Q: What does r²SCAN+rVV10 give for C₅H₅N₆NaO (space group P2₁/c)?
A: The hole mass (along b) is 2.3 m_e and the hole mass (at 2° from c) is 5.6 m_e.

Task: estimate the DFT (r2SCAN) result for Ge₃SiO (space group P3).
Answer: bulk modulus 66 GPa

Q: What does HSEsol give for ZrHf₂TeS₄Se (space group Cm)?
A: The computed band gap is 0.59 eV.

Q: What does DFT (r2SCAN) give for melt-quenched amorphous Cu₃₃Ti₂₈Zr₃₉ (remark: a learned potential made the glass; some cells are partly ordered)?
A: The density is 6.57 g/cm³.

Task: estimate the HSE06 + SOC result for conduction electrons in Ga₄GeSb₂Te (space group I-42m).
Answer: highest power factor over relaxation time (300 K) 8.0 ×10¹⁰ W/(m K² s), highest power factor over relaxation time (600 K) 32 ×10¹⁰ W/(m K² s) and highest power factor over relaxation time (900 K) 67 ×10¹⁰ W/(m K² s)

Task: estimate the DFT (PBE) result for ThBa₃Se₇ (space group Imm2).
Answer: computed band gap 0.92 eV

Task: estimate the r²SCAN, with a core hole result for Al₆Ir₅Fe (space group Cmmm) (element: Ir).
Answer: mean Ir 4f7/2 binding energy with a core hole 60.69 eV and range of the Ir 4f7/2 binding energies over the sites 0.06 eV

Task: estimate the DFT (r2SCAN) result for lutetium(III) selenide (space group R-3) (in the Sc₂Se₃ lattice).
Answer: computed band gap 1.66 eV